hexagonal YGaO3 [P63cm, No. 185] / r2SCAN with independent particles and HSE06's gap / ν_d 43.6 / variation of the optical absorption onset with polarisation 0.14 eV / independent-particle electronic dielectric constant 3.63 / maximum theoretical power conversion efficiency (PCE) of a solar absorber layer 500 nm thick 0.0 % / optical absorption coefficient α at 589 nm 0.00 per μm
B4C (boron carbide) [Cm, No. 8] / r2SCAN+rVV10 with independent particles and HSE06's gap / ν_d 27.2 / variation of the optical absorption onset with polarisation 0.14 eV / independent-particle electronic dielectric constant 6.67 / maximum theoretical power conversion efficiency (PCE) of a solar absorber layer 500 nm thick 0.0 % / optical absorption coefficient α at 589 nm 0.00 per μm